formula	space group	case	theory	remark	result
Ru2Sn13	P-1	119Sn Mössbauer spectrum	r2SCAN meta-GGA	-	mean isomer shift against CaSnO3 or SnO2 2.45 mm/s
B1 Co4 Er1	#191	-	r2SCAN meta-GGA	-	reflectance (450 nm) 53 %; reflectance (550 nm) 58 %; reflectance (633 nm) 62 %; reflectance (650 nm) 62 %
Ba1 Ge1 Zn1	#194	conduction-band electrons	r2SCAN+SOC	The undoped crystal's own electrons and holes change the coefficient by 10 μV/K or more up to 10²¹ per cm³ at 300 K, up to 10²¹ at 600 K and up to 10²¹ at 900 K, and the second set's often at heavier doping and lower temperature too. Those values hang on the overlap, and on giving electrons and holes the same relaxation time. r2SCAN can close a real gap. HSE06 gives these bands no gap	highest power factor over relaxation time (300 K) 0.29 ×10¹⁰ W/(m K² s); highest power factor over relaxation time (600 K) 1.2 ×10¹⁰ W/(m K² s); highest power factor over relaxation time (900 K) 2.5 ×10¹⁰ W/(m K² s)
Ba1 Ca1 O1 Sb2 Sr2	#107	-	r2SCAN+rVV10	-	rms displacement at 298 K (Sb, c) 0.099 Å; rms displacement at 298 K (Sb, perpendicular to c) 0.103 Å; rms displacement at 298 K (O, c) 0.121 Å; rms displacement at 298 K (O, perpendicular to c) 0.090 Å
Ca1 Pb2 S4 Sn1	#10	-	r2SCAN+rVV10	-	volume 25.0 Å³/atom
Cd3ZnTe4	I-42m	at 300 K	r2SCAN+rVV10	-	frequency below which heat is carried (50%) 24 cm-1; frequency below which heat is carried (90%) 62 cm-1
Ba3 N8 O6 P6	#147	N monovacancy, on the 6g position, fractional coordinates 0.02, 0.33, 0.4	HSE06 hybrid DFT	further charges may be stable	transition level above valence band (+1/-1) 2.95 eV; transition level below conduction band (+1/-1) 3.08 eV; transition level above valence band (-1/-2) 4.55 eV; transition level below conduction band (-1/-2) 1.48 eV; transition level above valence band (-2/-3) 5.04 eV; transition level below conduction band (-2/-3) 0.98 eV
NdMn6Ge6	P6/mmm	-	r2SCAN meta-GGA	-	volume 14.9 Å³/atom
Co1 Li1 Pt2	#123	-	r2SCAN meta-GGA	the magnetic order is undecided	largest atomic moment 2.23 μB; magnetisation 0.00 T; size of the spin polarisation at Fermi level 0.00 %; lead of parallel spins over the best other order -1 meV per magnetic atom
Hf2 K1 O12 V3	#167	-	r2SCAN+rVV10	-	bulk modulus 91 GPa
B2 Pd13(01-1)	#2	-	r2SCAN meta-GGA	-	surface energy 1.67 J/m2
Sc6Te2S	C2/m	-	r2SCAN meta-GGA	-	states at Fermi level with spin-orbit coupling 0.71 per eV per atom
At6 Cs2 Np1	#225	-	r2SCAN+rVV10	-	formation energy -1.26 eV/atom
O7 Rb2 Tl4	#162	-	r2SCAN meta-GGA	-	energy above hull 20 meV/atom; cohesive energy 3.26 eV/atom; density 8.16 g/cm³; formation energy with spin-orbit coupling -0.950 eV/atom
Al1 Bi1 O6 Sr2	#14	-	r2SCAN meta-GGA	-	electrons per atom (filled shells, O 2p) 5.2; band centre from the valence band top (filled shells, O 2p) -1.85 eV
Ga9 In1 Zn2	#141	-	r2SCAN meta-GGA	-	states at the Fermi level per eV per atom of its element (Zn 3d) 0.012; states at the Fermi level per eV per atom of its element (In 5s) 0.16; states at the Fermi level per eV per atom of its element (In 5p) 0.26; states at the Fermi level per eV per atom of its element (Ga 4s) 0.10; states at the Fermi level per eV per atom of its element (Ga 4p) 0.24
Ca2 Mg1 O3	#164	-	r2SCAN shifted to the HSE06 gap	-	refractive index at 589 nm (across c) 1.84; refractive index at 589 nm (along c) 1.85
K2 Np1 O6 Tb1	#225	-	r2SCAN shifted to the HSE06 gap	-	onset of direct absorption at 10 per μm 4.03 eV; direct absorption at 589 nm 0.00 per μm; efficiency of an ideal solar cell 0.5 μm thick by direct absorption 0.2 %
Sr7CaPt2O12	R32	at 300 K	r2SCAN meta-GGA	-	frequency below which heat is carried (50%) 58 cm-1; frequency below which heat is carried (90%) 133 cm-1
perovskite holmium cobaltite	-	-	DFT (PBEsol)	-	formation energy -2.42 eV/atom
SrZrTeO6	P312	-	r2SCAN meta-GGA	signs depend on the cell's orientation	Pockels coefficient (r22) -2.48 pm/V; Pockels coefficient (r41) 0.73 pm/V
Ga4Al4TeSe7	P3m1	-	rVV10	-	computed smallest direct gap 0.657 eV
Cl1 Rb1 Te2 Th1	#11	-	r2SCAN+rVV10	-	volume 40.1 Å³/atom
Nb2 O6 Pd1	#15	T = 600 K	r2SCAN meta-GGA	-	lattice thermal conductivity within one 100 nm grain (a) 1.9 W/(m K); lattice thermal conductivity within one 100 nm grain (b) 2.0 W/(m K); lattice thermal conductivity within one 100 nm grain (c) 4.0 W/(m K)